First-principles data

KTb₂CuS₄ (Cmcm, No. 63) / r2SCAN meta-GGA / hole eff. mass (a direction) 0.45 m_e / hole effective mass along the c axis 1.5 m_e / hole effective mass along b 5.2 m_e
Rb₂Pm₂HfTe₆ (C2/m, No. 12) / r2SCAN+rVV10 / hole effective mass along b 0.30 m_e / hole eff. mass (a direction) 0.37 m_e / mh* (⊥ ab plane) 6.7 m_e